crystal	space group	case	functional	remark	result
spinel ZnCr2S4	-	-	DFT-r2SCAN	-	ΔH_f -1.1 eV per atom
MgZrPd2	I4mm	-	r2SCAN-L	doubtful: it includes the strain energy of another functional's geometry	ΔH_f -0.6 eV per atom
Lu5Si3 on a silicon(100) substrate, with interfacial Ba	-	-	r2SCAN with HSE06 band edges	this method failed its lab check	electron barrier height 0.28 eV; hole barrier height 0.84 eV
Bi2(SeO3)3	P2_1/c	F_O, Wyckoff 4e, x = 0.06, y = 0.05, z = 0.43	DFT-HSE06	further charges may be stable	charge-state transition level (+/-) referenced to the VBM 2.67 eV; charge-state transition level (+/-) under the CBM 2.10 eV
Ge4Si11C	Cm	neutral V_Si (site 2 of 11), 32-atom supercell, referenced to the pure elements	PET-MAD-S 1.6 (machine-learned potential)	-	formation energy E_f 2.9 eV
Ba2AuZn	P4/mmm	-	DFT-r2SCAN	-	imaginary part of the dielectric constant due to interband transitions at 3 eV 3.4; imaginary part of the dielectric constant due to interband transitions at 5 eV 4.1
Zr4V2W3Re3(01-15) slab	R-3m	-	DFT-r2SCAN	-	E_surf 3.1 J/m2
Ga2ZrBr4Cl2	C2/m	-	DFT-HSE06	-	calculated minimum vertical gap between the valence and conduction bands 3.35 eV; calculated fundamental gap including spin–orbit effects 3.06 eV